Calculated properties

When rhombohedral LaYGa2O6 in R32 is calculated with LDA, the unit cell volume (hexagonal axes) is 334.1 Å³ and the number of atoms in the cell is 30.

When monoclinic LuPd2Ag in C2/m is calculated with PET-OMat-S (machine-learned potential), the unit-cell volume (Z = 2) is 140.5 Å³.

When tetragonal Ba2HfZrO6 in P4/mmm is calculated with r²SCAN, the unit-cell volume is 147.2 Å³ and the number of formula units Z is 1.

When trigonal SrTaBiO6 in P312 is calculated with r²SCAN, the cell volume (9 atoms) is 138.3 Å³ and the volume per atom is 15.36 Å³.

When tetragonal NaGaGeS4 in I-4 is calculated with r²SCAN, the volume of the conventional unit cell is 339.1 Å³ and the number of formula units Z is 2.

We ran r²SCAN on Pd6AuAl in Cmcm and found that its unit cell volume (Z = 4) is 481.0 Å³ and its volume per atom is 15.03 Å³.

When Rb2ScNp3O12 in R-3m is calculated with r²SCAN, the unit cell volume (hexagonal axes) is 959.6 Å³ and the number of atoms in the cell is 54.

We ran rVV10 on monoclinic GeSeTe in P21/m and found that its volume of the conventional unit cell (Z = 2) is 172.1 Å³.